Calculated properties

Within Hartree-Fock, tetragonal SrGaAlSe4 in P4/nbm is found to have a lowest zone-center optical phonon frequency (negative if imaginary) of 46.59 cm-1. Li4CuNCl2 in Immm was studied in PET-MAD-S 1.6 (machine-learned potential), where its lowest zone-center optical phonon frequency (negative if imaginary) equals 104.4 cm-1. tetragonal YSc2InN in P4/mmm (uniaxial [110] strain of +0.75%) was studied in PET-OMAD-S (machine-learned potential), where its lowest zone-center optical phonon frequency (negative if imaginary) equals 111.7 cm-1. Within PET-OMat-S (machine-learned potential), rhombohedral InAl2B2As5 in R3m (+1.12% shear, axes [11-20] and [0001]) is found to have a lowest zone-center optical phonon frequency (negative if imaginary) of 34.85 cm-1. hexagonal Mn3Ge (under biaxial strain of +2.4% in the (0001) plane, other dimensions fixed) was studied in PET-OMat-S (machine-learned potential), where its lowest zone-center optical phonon frequency (negative if imaginary) equals 94.04 cm-1. Ga2At3 in I41/amd was studied in PET-MAD-S 1.6 (machine-learned potential), where its lowest zone-center optical phonon frequency (negative if imaginary) equals -39.26 cm-1. Within DFT (PBEsol), vacancy-ordered double perovskite cesium hexachloroplatinate(IV) is found to have a lowest zone-center optical phonon frequency (negative if imaginary) of 49.29 cm-1, an isotropic average of the lattice thermal conductivity tensor at 300 K of 0.485 W m-1 K-1 and an average lattice thermal conductivity of the isotopically pure crystal at 300 K of 0.482 W m-1 K-1. Within HSE06 hybrid DFT, Zr2Ir in I4/mcm (+1.5% shear strain between [100] and [001]) is found to have a lowest zone-center optical phonon frequency (negative if imaginary) of 87.16 cm-1. chalcopyrite CGSe (uniaxial [100] strain of +0.8%) was studied in r2SCAN meta-GGA, where its lowest zone-center optical phonon frequency (negative if imaginary) equals 65.20 cm-1. Within SOGGA, tetragonal HfPt in P4/nmm is found to have a lowest zone-center optical phonon frequency (negative if imaginary) of 72.90 cm-1. Within DFT (PBEsol), trigonal LaTiPt2Ge2 in P-3m1 is found to have a lowest zone-center optical phonon frequency (negative if imaginary) of 52.32 cm-1. tetragonal NbAu4 in I4/m (uniaxial [001] strain of -2.4%) was studied in HSE06 hybrid DFT, where its lowest zone-center optical phonon frequency (negative if imaginary) equals 81.21 cm-1. rhombohedral Hf2CrMn3 in R-3m (uniaxial [1-100] strain of -1.5%) was studied in r2SCAN meta-GGA (remark: doubtful), where its lowest zone-center optical phonon frequency (negative if imaginary) equals 139.9 cm-1. Within r2SCAN meta-GGA, monoclinic InGa6P4Sb3 in Cm (cell parameters taken from InGa6As4Sb3) is found to have a lowest zone-center optical phonon frequency (negative if imaginary) of 43.85 cm-1. BaCu2Te2 in P-3m1 (on the lattice of SrCu2Te2) was studied in SevenNet-l3i5 (machine-learned potential), where its lowest zone-center optical phonon frequency (negative if imaginary) equals 34.24 cm-1. Within DFT (PBEsol), tetragonal PtCu2Al in P4/mmm is found to have a lowest zone-center optical phonon frequency (negative if imaginary) of 124.9 cm-1, a basal-plane ρ_e-ph at 300 K of 8.405 μΩ cm, a 300 K lattice-scattering resistivity along c of 14.18 μΩ cm, a λ of 0.360 and a mean free path of electrons at 300 K of 10.57 nm. Within DFT (PBEsol), rhombohedral Hg2Zn3STe4 in R3m is found to have a lowest zone-center optical phonon frequency (negative if imaginary) of 18.03 cm-1. hexagonal NiSn in P6_3/mmc (uniaxial [0001] strain of +1.5%) was studied in r2SCAN meta-GGA, where its lowest zone-center optical phonon frequency (negative if imaginary) equals 134.3 cm-1. orthorhombic Nb3Cu in Cmmm was studied in PET-MAD-S 1.6 (machine-learned potential), where its lowest zone-center optical phonon frequency (negative if imaginary) equals 83.40 cm-1. Within r2SCAN meta-GGA, SrYO4 in Cm (remark: doubtful: a missing or small moment may come from starting with too little spin, or none) is found to have a lowest zone-center optical phonon frequency (negative if imaginary) of 101.1 cm-1. Within HSE06+D3(BJ), monoclinic BaBi2O4 in C2/m is found to have a lowest zone-center optical phonon frequency (negative if imaginary) of 42.44 cm-1. tetragonal Ba2RuRhGe2 in P-4m2 (uniaxial [100] strain of +1%) was studied in DFT (PBEsol), where its lowest zone-center optical phonon frequency (negative if imaginary) equals 71.96 cm-1. hexagonal NbAu2 in P6/mmm (at a pressure of 12 GPa) was studied in optB86b-vdW, where its lowest zone-center optical phonon frequency (negative if imaginary) equals 55.88 cm-1. trigonal Lu2AuCuGe2 in P3m1 was studied in PET-OMAD-S (machine-learned potential), where its lowest zone-center optical phonon frequency (negative if imaginary) equals 82.26 cm-1.